Calculated properties

DFT-PBE run on Ni4Nb (I4/m) finished: unit-cell volume (10 atoms) = 121.3 Å³, volume per atom = 12.13 Å³
DFT-r2SCAN run on Al2Cu4Ti3 (Cmcm) finished: cell volume V = 1014 Å³, number of formula units Z = 8, volume per atom = 14.08 Å³
DFT-r2SCAN run on Na13Mg4C8O24Cl5 (F23) finished: unit cell volume = 2767 Å³, number of formula units Z = 4, volume per atom = 12.81 Å³
DFT-HSE06 run on NbTaAgLiO6 (R3) finished: unit cell volume (hexagonal axes, 30 atoms) = 347.3 Å³
rMS-RPBEl run on IrMn3 (Pm-3m) (remark: doubtful) finished: volume of the unit cell (4 atoms) = 46.78 Å³, volume per atom = 11.69 Å³
r²SCAN+rVV10 run on B2O2S (P2_1/m) finished: cell volume V = 278.6 Å³, number of formula units Z = 4, volume per atom = 13.93 Å³
DFT-PBE run on Hf2CN (R-3m) finished: unit cell volume (hexagonal axes) = 146.1 Å³, number of formula units Z = 3
SevenNet-l3i5 (machine-learned potential) run on BiMoBaO6 (P312) finished: cell volume V (9 atoms) = 158.3 Å³, volume per atom = 17.59 Å³
PET-OMAD-S (machine-learned potential) run on Cs2Li2Cd2Te3Se (C2) finished: conventional cell volume (20 atoms) = 626.6 Å³
r²SCAN+D4 run on anti-CdI2-type Ag2O finished: unit cell volume (3 atoms) = 42.03 Å³, volume per atom = 14.01 Å³
DFT-r2SCAN run on Al2BaO4 (P6_322) finished: volume of the conventional unit cell = 208.5 Å³, number of formula units Z = 2, volume per atom = 14.89 Å³
DFT-HSE06 run on α-AlAgO2 finished: volume of the conventional unit cell (hexagonal axes, 12 atoms) = 132.4 Å³
DFT-r2SCAN run on MgZr3C2N2 (R-3m) finished: cell volume (hexagonal axes) = 295.4 Å³, number of formula units Z = 3
r²SCAN+SOC run on Ti2Ru3Sb2 (R3m) finished: cell volume (hexagonal axes) = 352.6 Å³, number of formula units Z = 3
DFT-r2SCAN run on Sr2MnInO5 (Ima2) finished: unit cell volume (Z = 4) = 495.0 Å³
DFT-HSE06 run on B-type Y2O3 finished: cell volume V = 410.1 Å³, number of atoms in the cell = 30
optB86b-vdW run on OsTiSr2O6 (Fm-3m) finished: volume of the conventional unit cell (Z = 4) = 487.9 Å³
r²SCAN+rVV10 run on Fr2MnSe2 (Ibam) finished: volume of the unit cell = 742.4 Å³, number of formula units Z = 4
DFT-r2SCAN run on Mg3CdS3Se (Amm2) finished: unit cell volume (16 atoms) = 385.7 Å³
BEEF-vdW run on W3SeS (Cmcm) finished: unit cell volume = 364.0 Å³, number of formula units Z = 4, volume per atom = 18.20 Å³
r²SCAN+rVV10 run on Al2ZnZr (Cmmm) finished: unit-cell volume (8 atoms) = 132.8 Å³
r²SCANh run on Cu16Mo7O32Se (I222) finished: unit cell volume = 1624 Å³, number of formula units Z = 2, volume per atom = 14.50 Å³
DFT-PBEsol run on Cd6S4TeSe (Cm) finished: unit cell volume = 515.3 Å³, number of formula units Z = 2
r²SCAN+SOC run on Cu4PdHf (F-43m) finished: cell volume = 318.8 Å³, number of atoms in the cell = 24, volume per atom = 13.28 Å³
DFT-PBE run on Re2MoTi (Fm-3m) finished: unit-cell volume (Z = 4) = 244.0 Å³
PET-OMAD-S (machine-learned potential) run on Sn2Hg2AsSb3 (C2) finished: conventional cell volume = 520.5 Å³, number of atoms in the cell = 16
SG4 run on hexagonal close-packed Ti finished: unit cell volume = 33.53 Å³, number of atoms in the cell = 2, volume per atom = 16.76 Å³
DFT-r2SCAN run on HfSiO4 (I41/amd) finished: unit cell volume (Z = 4) = 256.4 Å³
DFT-HSE06 run on SnPt2O6 (C2/m) finished: conventional cell volume = 719.8 Å³, number of formula units Z = 6
DFT-r2SCAN run on MoTiB2 (Pmc2_1) finished: volume of the unit cell = 82.24 Å³, number of formula units Z = 2
PET-OMat-S (machine-learned potential) run on Al2In2PAs3 (P-4m2) finished: unit cell volume (8 atoms) = 205.3 Å³, volume per atom = 25.66 Å³
EAM (force field) run on Au2Ta5Zr (P-4m2) finished: volume of the conventional unit cell = 156.0 Å³, number of atoms in the cell = 8